Calculated properties

| compound | space group | functional | remark | result |
|---|---|---|---|---|
| cubic BaNa2Mg | Fm-3m | LDA+SOC | - | volume of the conventional unit cell (16 atoms) 545.8 Å³ |
| tetragonal In2GaPSb2 | I-4m2 | revTPSS | - | volume of the conventional unit cell (12 atoms) 357.4 Å³; volume per atom 29.78 Å³ |
| hexagonal Sr2Mg3Al | P6_3/mmc | r²SCAN+rVV10 | - | volume of the conventional unit cell 690.2 Å³; number of atoms in the cell 24 |
| monoclinic Nb2Mo4IrGa | Pm | SOGGA11 | - | volume of the conventional unit cell 126.6 Å³; number of atoms in the cell 8 |
| tetragonal FeGa2 | I4/mmm | r2SCAN meta-GGA | - | volume of the conventional unit cell (Z = 2) 80.40 Å³ |
| Rh3In | Pmmn | PET-MAD-S 1.6 (machine-learned potential) | - | volume of the conventional unit cell 120.3 Å³; number of atoms in the cell 8; volume per atom 15.04 Å³ |
| HgBi2 | P-3m1 | DFT (PBEsol) | doubtful: it relaxed to a cell whose proportions differ from the given one's by over 8% | volume of the conventional unit cell (Z = 1) 92.58 Å³; volume per atom 30.86 Å³ |
| B2 LuPd | - | optB88-vdW | - | volume of the conventional unit cell 40.30 Å³; number of atoms in the cell 2 |
| orthorhombic KBaCu4As4 | Cmmm | r²SCAN+rVV10 | - | volume of the conventional unit cell 383.2 Å³; number of formula units Z 2 |
| Ge2InGaSe5 | P3m1 | rev-vdW-DF2 | - | volume of the conventional unit cell 208.8 Å³; number of atoms in the cell 9; volume per atom 23.20 Å³ |
| cubic KLaZr2O6 | Fm-3m | r2SCAN meta-GGA | - | volume of the conventional unit cell (Z = 4) 566.9 Å³ |
| rocksalt AlAs | - | r2SCAN meta-GGA | - | volume of the conventional unit cell 145.5 Å³; number of atoms in the cell 8; volume per atom 18.18 Å³ |
| PtF4 | Fdd2 | r2SCAN meta-GGA | - | volume of the conventional unit cell (40 atoms) 509.6 Å³ |
| monoclinic Na4LiSbO5 | Cm | HSE06 hybrid DFT | - | volume of the conventional unit cell (Z = 2) 280.6 Å³ |
| ilmenite CdSnO3 | R-3 | DFT (PBEsol) | - | volume of the conventional unit cell (hexagonal axes, Z = 6) 387.7 Å³ |
| BaNi6Al12 | R-3m | r2SCAN meta-GGA | - | volume of the conventional unit cell (hexagonal axes, 57 atoms) 886.4 Å³ |